Calculated properties

Q: What does r2SCAN give for Ca12Be17O29 (F-43m) (at 600 K)?
A: The frequency below which heat is carried in 100 nm grains (50%) is 77 cm-1 and the frequency below which heat is carried in 100 nm grains (90%) is 164 cm-1.

Task: estimate the r2SCAN+U result for CoFeO(PO4) (Pnma) (at 600 K).
Answer: frequency below which heat is carried in 100 nm grains (50%) 78 cm-1 and frequency below which heat is carried in 100 nm grains (90%) 344 cm-1

Task: estimate the r2SCAN+rVV10 result for BiInTe2 (R3m) (at 300 K).
Answer: frequency below which heat is carried in 100 nm grains (50%) 33 cm-1 and frequency below which heat is carried in 100 nm grains (90%) 92 cm-1

Q: What does r2SCAN give for Ag6GeO4(SO4) (I41/amd) (at 300 K)?
A: The frequency below which heat is carried in 100 nm grains (50%) is 40 cm-1.

Task: estimate the r2SCAN result for KNaGdTaO5 (P4/nmm) (at 300 K).
Answer: frequency below which heat is carried in 100 nm grains (50%) 54 cm-1 and frequency below which heat is carried in 100 nm grains (90%) 357 cm-1

Task: estimate the r2SCAN result for Ti8GeSi7 (P-1) (at 300 K).
Answer: frequency below which heat is carried in 100 nm grains (50%) 119 cm-1 and frequency below which heat is carried in 100 nm grains (90%) 230 cm-1

Q: What does r2SCAN+rVV10 give for BiCuP2Se6 (R-3) (at 300 K)?
A: The frequency below which heat is carried in 100 nm grains (50%) is 31 cm-1 and the frequency below which heat is carried in 100 nm grains (90%) is 72 cm-1.

Task: estimate the r2SCAN result for BaSr2MgSi2O8 (P-3m1) (at 300 K).
Answer: frequency below which heat is carried in 100 nm grains (50%) 129 cm-1 and frequency below which heat is carried in 100 nm grains (90%) 351 cm-1

Q: What does r2SCAN+U give for perovskite NaCoF3 (at 300 K)?
A: The frequency below which heat is carried in 100 nm grains (50%) is 74 cm-1 and the frequency below which heat is carried in 100 nm grains (90%) is 338 cm-1.

Task: estimate the r2SCAN result for Cd2Ge2AsP3 (C2) (at 600 K).
Answer: frequency below which heat is carried in 100 nm grains (50%) 48 cm-1 and frequency below which heat is carried in 100 nm grains (90%) 129 cm-1

Task: estimate the r2SCAN result for ZnPtIrO6 (P-31c) (at 600 K).
Answer: frequency below which heat is carried in 100 nm grains (50%) 78 cm-1 and frequency below which heat is carried in 100 nm grains (90%) 293 cm-1

Q: What does r2SCAN give for CaMgGeO4 (Pnma) (at 300 K)?
A: The frequency below which heat is carried in 100 nm grains (50%) is 88 cm-1 and the frequency below which heat is carried in 100 nm grains (90%) is 215 cm-1.

Q: What does r2SCAN+rVV10 give for InPSeS3 (P1) (at 600 K)?
A: The frequency below which heat is carried in 100 nm grains (50%) is 38 cm-1 and the frequency below which heat is carried in 100 nm grains (90%) is 62 cm-1.

Task: estimate the r2SCAN result for SrCuAs (P63/mmc) (at 600 K).
Answer: frequency below which heat is carried in 100 nm grains (50%) 72 cm-1 and frequency below which heat is carried in 100 nm grains (90%) 133 cm-1

Task: estimate the r2SCAN+U result for Mg30MnFeO32 (Pmmm) (at 300 K).
Answer: frequency below which heat is carried in 100 nm grains (50%) 156 cm-1 and frequency below which heat is carried in 100 nm grains (90%) 385 cm-1

Task: estimate the r2SCAN result for Gd2W3O12 (C2/c) (at 600 K).
Answer: frequency below which heat is carried in 100 nm grains (50%) 48 cm-1 and frequency below which heat is carried in 100 nm grains (90%) 670 cm-1

Q: What does r2SCAN give for La3InCrS7 (P1) (at 300 K)?
A: The frequency below which heat is carried in 100 nm grains (50%) is 32 cm-1 and the frequency below which heat is carried in 100 nm grains (90%) is 91 cm-1.

Q: What does r2SCAN give for Ca2Nb2O7 (P-1) (at 600 K)?
A: The frequency below which heat is carried in 100 nm grains (50%) is 63 cm-1 and the frequency below which heat is carried in 100 nm grains (90%) is 571 cm-1.

Q: What does r2SCAN give for SrBiO2Cl (Cmcm) (at 600 K)?
A: The frequency below which heat is carried in 100 nm grains (50%) is 63 cm-1 and the frequency below which heat is carried in 100 nm grains (90%) is 410 cm-1.

Task: estimate the r2SCAN result for clinopyroxene CaZnGe2O6 (C2/c) (at 300 K).
Answer: frequency below which heat is carried in 100 nm grains (50%) 79 cm-1 and frequency below which heat is carried in 100 nm grains (90%) 252 cm-1

Task: estimate the r2SCAN result for ZnSnO2 (C2/m) (at 300 K).
Answer: frequency below which heat is carried in 100 nm grains (50%) 64 cm-1 and frequency below which heat is carried in 100 nm grains (90%) 163 cm-1

Q: What does r2SCAN+U give for CoGeRuO6 (P-31c) (at 600 K)?
A: The frequency below which heat is carried in 100 nm grains (50%) is 92 cm-1 and the frequency below which heat is carried in 100 nm grains (90%) is 219 cm-1.

Task: estimate the r2SCAN+rVV10 result for YInSe3 (P3m1) (at 300 K).
Answer: frequency below which heat is carried in 100 nm grains (50%) 50 cm-1 and frequency below which heat is carried in 100 nm grains (90%) 83 cm-1

Task: estimate the r2SCAN+rVV10 result for Hg2Ge2As3P (C2) (at 600 K).
Answer: frequency below which heat is carried in 100 nm grains (50%) 44 cm-1 and frequency below which heat is carried in 100 nm grains (90%) 119 cm-1

Q: What does r2SCAN give for orthorhombic NdGaO3 (at 600 K)?
A: The frequency below which heat is carried in 100 nm grains (50%) is 73 cm-1 and the frequency below which heat is carried in 100 nm grains (90%) is 379 cm-1.

Q: What does r2SCAN give for Ag3NSeO3 (R3c) (at 300 K)?
A: The frequency below which heat is carried in 100 nm grains (50%) is 39 cm-1 and the frequency below which heat is carried in 100 nm grains (90%) is 209 cm-1.

Q: What does r2SCAN give for NbNiIn (F-43m) (at 300 K)?
A: The frequency below which heat is carried in 100 nm grains (50%) is 100 cm-1 and the frequency below which heat is carried in 100 nm grains (90%) is 181 cm-1.

Q: What does r2SCAN give for Ce2(CN2)NCl (Cmmm) (at 600 K)?
A: The frequency below which heat is carried in 100 nm grains (50%) is 65 cm-1.

Task: estimate the r2SCAN result for YSc2N3 (Immm) (at 600 K).
Answer: frequency below which heat is carried in 100 nm grains (50%) 147 cm-1 and frequency below which heat is carried in 100 nm grains (90%) 373 cm-1

Q: What does r2SCAN give for Sr2CaF6 (Immm) (at 300 K)?
A: The frequency below which heat is carried in 100 nm grains (50%) is 89 cm-1 and the frequency below which heat is carried in 100 nm grains (90%) is 245 cm-1.

Q: What does r2SCAN give for GaAlO3 (Pna21) (at 300 K)?
A: The frequency below which heat is carried in 100 nm grains (50%) is 87 cm-1 and the frequency below which heat is carried in 100 nm grains (90%) is 300 cm-1.

Task: estimate the r2SCAN+U result for sarcopside-type Co3(PO4)2 (P21/c) (at 600 K).
Answer: frequency below which heat is carried in 100 nm grains (50%) 72 cm-1 and frequency below which heat is carried in 100 nm grains (90%) 214 cm-1